compound; symmetry; theory; result
Pa6P2Te3S; C2/m; r2SCAN+rVV10; "protactinium 6d occupation number per atom 3.1; protactinium 5f occupation number per atom 1.7; normalized first moment of the occupied Pa 5f projected density of states about E_F -1.06 eV; phosphorus 3p occupation number per atom 3.1; normalized first moment of the occupied P 3p projected density of states about E_F -3.59 eV; tellurium 5s occupation number per atom 1.5"
monoclinic FeNi₂PdPt; P2₁/m; r²SCAN; "platinum 5d occupation number per atom 9.1; normalized first moment of the occupied Pt 5d projected density of states about E_F -3.58 eV"
orthorhombic Y₂NiPtAl₄; Amm2; r²SCAN; "aluminum 3p occupation number per atom 2.3; normalized first moment of the occupied Al 3p projected density of states about E_F -2.94 eV"
Pd2MnSi; Cmcm; r²SCAN; "palladium 4d occupation number per atom 9.3; normalized first moment of the occupied Pd 4d projected density of states about E_F -3.94 eV; manganese 3d occupation number per atom 5.5; normalized first moment of the occupied Mn 3d projected density of states about E_F -3.33 eV; silicon 3p occupation number per atom 2.9; normalized first moment of the occupied Si 3p projected density of states about E_F -4.54 eV"
orthorhombic Nd₂Ir₃Ge₅; Ibam; r²SCAN; "germanium 4p occupation number per atom 2.7; normalized first moment of the occupied Ge 4p projected density of states about E_F -3.86 eV"
orthorhombic Ca₂NiPdSn₄; Amm2; r²SCAN; "nickel 3d occupation number per atom 9.0; normalized first moment of the occupied Ni 3d projected density of states about E_F -1.91 eV; palladium 4d occupation number per atom 9.4; normalized first moment of the occupied Pd 4d projected density of states about E_F -3.73 eV; tin 5s occupation number per atom 1.6; normalized first moment of the occupied Sn 5s projected density of states about E_F -7.55 eV"
tetragonal Tl₂CuCdCl₆; I4/m; r2SCAN+U+rVV10; "thallium 6s occupation number per atom 2.0; occupied Tl 6s band center relative to the valence band maximum -2.65 eV; thallium 6p occupation number per atom 0.7; copper 3d occupation number per atom 9.3; occupied Cu 3d band center relative to the valence band maximum -3.49 eV; cadmium 4d occupation number per atom 10"
Na2LiTlF6; P21/c; r²SCAN; "thallium 6s occupation number per atom 0.6; occupied Tl 6s band center relative to the valence band maximum -4.35 eV; thallium 6p occupation number per atom 0.5; occupied Tl 6p band center relative to the valence band maximum -2.18 eV; fluorine 2p occupation number per atom 5.7; occupied F 2p band center relative to the valence band maximum -1.17 eV"
orthorhombic Ag₂Au₃Sb; Cmmm; r²SCAN; "silver 4d occupation number per atom 9.9; normalized first moment of the occupied Ag 4d projected density of states about E_F -4.67 eV; gold 5d occupation number per atom 9.8; normalized first moment of the occupied Au 5d projected density of states about E_F -4.44 eV; antimony 5s occupation number per atom 1.9; normalized first moment of the occupied Sb 5s projected density of states about E_F -9.39 eV"
monoclinic Rb₂TlInCl₆; P2₁/c; r2SCAN+rVV10; "rubidium 4p occupation number per atom 6.0; occupied Rb 4p band center relative to the valence band maximum -9.15 eV; thallium 6s occupation number per atom 1.9; occupied Tl 6s band center relative to the valence band maximum -2.89 eV; thallium 6p occupation number per atom 0.8; indium 5s occupation number per atom 0.8"
triclinic BaAg₂VSe₃S; P1; r2SCAN+rVV10; "selenium 4p occupation number per atom 4.9; normalized first moment of the occupied Se 4p projected density of states about E_F -3.08 eV; sulfur 3p occupation number per atom 4.9; normalized first moment of the occupied S 3p projected density of states about E_F -3.52 eV"
orthorhombic BaSr₂SnO₅; Immm; r²SCAN; "oxygen 2p occupation number per atom 5.3; occupied O 2p band center relative to the valence band maximum -1.45 eV"
Cs3Sc2ThTe6; C2/m; r2SCAN+rVV10; "cesium 5p occupation number per atom 6.0; normalized first moment of the occupied Cs 5p projected density of states about E_F -10.48 eV; scandium 3d occupation number per atom 1.7; normalized first moment of the occupied Sc 3d projected density of states about E_F -3.08 eV; thorium 6d occupation number per atom 2.5; thorium 5f occupation number per atom 0.6"
Ca2SiTe4; Pnma; r2SCAN+rVV10; "silicon 3p occupation number per atom 2.5; tellurium 5s occupation number per atom 1.8; occupied Te 5s band center relative to the valence band maximum -10.24 eV; tellurium 5p occupation number per atom 4.8; occupied Te 5p band center relative to the valence band maximum -1.56 eV"
monoclinic YAc(BO₃)₂; C2/c; r²SCAN; "yttrium 4d occupation number per atom 1.1; occupied Y 4d band center relative to the valence band maximum -3.31 eV; actinium 6d occupation number per atom 1.0; occupied Ac 6d band center relative to the valence band maximum -2.97 eV; actinium 5f occupation number per atom 0.4; occupied Ac 5f band center relative to the valence band maximum -2.51 eV"
Sc3NiIn5; P-62m; r²SCAN; "scandium 3d occupation number per atom 1.8; normalized first moment of the occupied Sc 3d projected density of states about E_F -1.65 eV; nickel 3d occupation number per atom 8.9; normalized first moment of the occupied Ni 3d projected density of states about E_F -2.02 eV; indium 5s occupation number per atom 1.1; normalized first moment of the occupied In 5s projected density of states about E_F -6.34 eV"
Na4LaY3Te8; R-3m; r2SCAN+rVV10; "lanthanum 5d occupation number per atom 1.9; lanthanum 4f occupation number per atom 0.2; occupied La 4f band center relative to the valence band maximum -0.98 eV; yttrium 4d occupation number per atom 1.8; tellurium 5s occupation number per atom 1.7; occupied Te 5s band center relative to the valence band maximum -10.11 eV"
Ca3Cd2O5; C2/m; r²SCAN; "cadmium 4d occupation number per atom 10; occupied Cd 4d band center relative to the valence band maximum -6.69 eV; oxygen 2p occupation number per atom 5.4; occupied O 2p band center relative to the valence band maximum -1.62 eV"
tetragonal Mn₅B₂As; I4/mcm; r²SCAN; "arsenic 4p occupation number per atom 3.8; normalized first moment of the occupied As 4p projected density of states about E_F -5.27 eV"
tetragonal Ce₂CoIn₈; P4/mmm; r²SCAN; "indium 5s occupation number per atom 1.1; normalized first moment of the occupied In 5s projected density of states about E_F -5.40 eV; indium 5p occupation number per atom 1.9; normalized first moment of the occupied In 5p projected density of states about E_F -2.86 eV"
La6Mg2CO; Fm-3m; r²SCAN; "lanthanum 5d occupation number per atom 2.2; normalized first moment of the occupied La 5d projected density of states about E_F -1.12 eV; lanthanum 4f occupation number per atom 0.1; normalized first moment of the occupied La 4f projected density of states about E_F -1.52 eV; carbon 2p occupation number per atom 3.0; normalized first moment of the occupied C 2p projected density of states about E_F -1.69 eV"
TaMo5; P4/mmm; r²SCAN; "tantalum 5d occupation number per atom 3.9; normalized first moment of the occupied Ta 5d projected density of states about E_F -2.51 eV; molybdenum 4d occupation number per atom 5.2; normalized first moment of the occupied Mo 4d projected density of states about E_F -2.75 eV"
hexagonal Na₃Sr₃SbAs₂; P6̄2m; r2SCAN+rVV10; "antimony 5s occupation number per atom 1.7; occupied Sb 5s band center relative to the valence band maximum -8.29 eV; antimony 5p occupation number per atom 4.9; occupied Sb 5p band center relative to the valence band maximum -1.36 eV; arsenic 4s occupation number per atom 1.8; occupied As 4s band center relative to the valence band maximum -9.30 eV"
perovskite lanthanum lutetium oxide; -; r²SCAN; "lutetium 4f occupation number per atom 14; occupied Lu 4f band center relative to the valence band maximum -1.42 eV; oxygen 2p occupation number per atom 4.9; occupied O 2p band center relative to the valence band maximum -1.81 eV"